formula; space group; functional; cell volume (hexagonal axes) [Å³]; number of atoms in the cell
Ti4Mg3C3O4; R-3m, No. 166; DFT (PBEsol); 407.8; 42